Q: What does r²SCAN give for tetragonal GeNi6Ti (P4/mmm)?
A: The DOS at EF is 0.33 per eV per atom.

Q: What does r²SCAN give for MoSi (P4/nmm)?
A: The DOS at EF is 0.30 per eV per atom.